DFT results

When Be3ZnTe4 (#215) (temperature: 300) is calculated with Boltzmann equation in r2SCAN+rVV10, the average κ_lat (r2SCAN+vdW, 300 K) is 26.0 W/(m·K), the minimum principal component of κph(300 K) from the BTE at the r²SCAN level is 26.03 W/(m·K), the κL anisotropy (max/min) at room temperature from the r²SCAN phonon BTE is 1.00, the average phonon linewidth-to-frequency ratio at room temperature from the Boltzmann transport equation with r2SCAN is 0.42 % and the ratio of coherence conductivity κc to total lattice thermal conductivity κL at room temperature (BTE with the r2SCAN functional) is 0.61 %. We ran Boltzmann equation in r2SCAN+rVV10 on NbAgCs2Te4 (#70) (temperature: 300) and found that its average κ_lat (r2SCAN+vdW, 300 K) is 0.48 W/(m·K), its minimum principal component of κph(300 K) from the BTE at the r²SCAN level is 0.26 W/(m·K), its κL anisotropy (max/min) at room temperature from the r²SCAN phonon BTE is 3.02, its average phonon linewidth-to-frequency ratio at room temperature from the Boltzmann transport equation with r2SCAN is 4.05 % and its ratio of coherence conductivity κc to total lattice thermal conductivity κL at room temperature (BTE with the r2SCAN functional) is 17.47 %.